Simulation summary

Compound & Symmetry & System & Method & Remark & Result \\
\hline
corundum (aluminium oxide) & - & Zr replacing Al paired with La replacing Al & HSE06 & some electrons of La_Al–Zr_Al(-2) may be the host's own & association energy for n-type limit, E$_{F}$ = E$_{c}$ (energy cost of separating the pair) 0.88 eV \\
LaY(PO$_{4}$)$_{2}$ & P$\bar{3}$m1 & - & r2SCAN shifted to the HSE06 gap & - & n$_{∞}$ 1.68; ε$_{∞}$ 2.82; refractive index at 589 nm 1.70; long-wavelength refractive-index anisotropy 0.042; birefringence at 589 nm 0.042; reciprocal dispersive power 59 \\
amorphous Hf69Si23Y8 oxide & - & - & r2SCAN with HSE06's shift & a learned potential made the glass & computed E$_{g}$ (Tauc) 5.576 eV; refractive index at 633 nm 1.954 \\
K$_{3}$Mg$_{2}$MnF$_{9}$ & P$\bar{3}$m1 & - & r2SCAN+U & - & ab-plane effective electron mass 0.54 mₑ; electron effective mass m$_{e}$* along the c direction 0.55 mₑ \\
C8H7KO2S & P21/c & S vacancy & DD-RSH-CAM & further charges may be stable & (+2/+1) thermodynamic transition level above the valence band edge 2.15 eV; (+2/+1) thermodynamic transition level below the conduction band edge 3.90 eV; (+1/0) thermodynamic transition level above the valence band edge 2.55 eV; donor ionization energy (+1/0) 3.50 eV \\
Sc4AsSe3 & Cmmm & +1% biaxial strain in the (001) plane & HSE06 & - & DOS near E$_{F}$ (about ±0.2 eV) 0.405 states/eV per atom; strain energy E$_{s}$ 1.963 meV atom⁻¹; mean biaxial stress (tension positive) 1.596 GPa \\
Bi(01$\bar{1}$5) on top of BaS(100) & - & - & r2SCAN+rVV10 with HSE06 band edges & this method failed a lab check: a barrier's change between two metals on one substrate & Schottky barrier to the conduction band 1.45 eV; Schottky barrier to the valence band 1.62 eV \\
Pb$_{2}$SeTe & P4/nmm & biaxial ε$_{∥}$ = +0.8%, (001) plane & HISS & - & min. optical phonon freq. at Γ (imag. as negative) -54.16 cm^-1 \\
VCoNiRh & Pmmm & - & r²SCAN & - & vanadium 3d occupation number per atom 3.8; barycentre of the filled part of the V 3d band referenced to the Fermi energy -2.80 eV; cobalt 3d occupation number per atom 7.8; barycentre of the filled part of the Co 3d band referenced to the Fermi energy -2.63 eV; nickel 3d occupation number per atom 8.8; barycentre of the filled part of the Ni 3d band referenced to the Fermi energy -2.36 eV \\
KGdThTe$_{6}$ & Amm2 & - & r2SCAN+rVV10 & - & absolute value of the nuclear quadrupole coupling constant of gadolinium 50.0 MHz; highest Gd NQR frequency 26.5 MHz; EFG tensor eigenvalue V$_{zz}$ for Th 4.91 ×10²¹ V/m²; asymmetry parameter of the electric field gradient at Th 0.22; absolute value of the nuclear quadrupole coupling constant of thorium 370 MHz; highest Th NQR frequency 110 MHz \\
SrLaAg$_{2}$Ge$_{2}$ & P$\bar{3}$m1 & (11$\bar{2}$0) surface plane, slab thickness = 9.1 Å & r²SCAN & - & DOS near E$_{F}$ (about ±0.2 eV) 0.641 states/eV per atom \\
Cd$_{2}$SiAs$_{4}$ & Pnma & P replacing As, 8d site (0.04, -0.01, 0.67), growth conditions most favorable to the defect & r2SCAN with HSE06 band edges & - & formation energy with the Fermi level at midgap 0.16 eV \\